Simulation summary

compound & method & adhesion energy per unit area on Al(111) calculated with r2SCAN+rVV10 [J m-2] & wetting ratio with the aluminum (111) surface calculated using r2SCAN with the rVV10 van der Waals correction \\
\hline
antiperovskite Er3AlC & r2SCAN+rVV10 & 2.36 & 1.075 \\